Computed values

Re2AlGaSi2 [P21/m]
functional: PET-OMAD-S (machine-learned potential)
unit cell volume (12 atoms): 161.8 Å³

orthorhombic Pb5STeSe3 [Imm2]
functional: BLYP
volume of the conventional unit cell: 675.4 Å³
number of formula units Z: 2

HfMo [Pm-3m]
functional: r²SCAN
volume of the unit cell (2 atoms): 36.28 Å³

hexagonal Sc3Mg [P63/mmc]
functional: PBEsol
cell volume V (Z = 2): 186.4 Å³
volume per atom: 23.30 Å³

cubic KBaSb [F-43m]
functional: r²SCAN
conventional cell volume: 560.9 Å³
number of atoms in the cell: 12

tetragonal Hg5S2Se2Te [I-4m2]
functional: Stillinger-Weber (force field)
cell volume: 557.3 Å³
number of formula units Z: 2

monoclinic Sc10SbAs7Se2 [Pm]
functional: r²SCAN
volume of the unit cell (20 atoms): 419.7 Å³

orthorhombic KVF3 [C2221]
functional: r²SCAN+rVV10
volume of the unit cell (40 atoms): 563.6 Å³

Hf3SnO8 [C2/c]
functional: r²SCAN
conventional cell volume: 582.2 Å³
number of formula units Z: 4

TiNiGe2 [Pmn21]
functional: r²SCAN
cell volume V: 117.9 Å³
number of formula units Z: 2

cubic ZrPtNi4 [F-43m]
functional: N12
cell volume: 301.5 Å³
number of atoms in the cell: 24

orthorhombic Cd5Cu [Pmmm]
functional: PBEsol
cell volume: 114.2 Å³
number of atoms in the cell: 6

CsCl-type YAu
functional: PET-OMat (a learned potential that was trained on PBE), at its own relaxed structure and not DFT's
volume of the conventional unit cell: 46.78 Å³
number of formula units Z: 1

γ′-V2O5
functional: r²SCAN+U
volume of the unit cell (Z = 4): 386.1 Å³
volume per atom: 13.79 Å³

rhombohedral AgGa3(BO3)4 [R32]
functional: r²SCAN
unit-cell volume (hexagonal axes): 573.0 Å³
number of atoms in the cell: 60

SrAuIn2Ge [I4mm]
functional: OFR2
unit cell volume: 241.2 Å³
number of atoms in the cell: 10
volume per atom: 24.12 Å³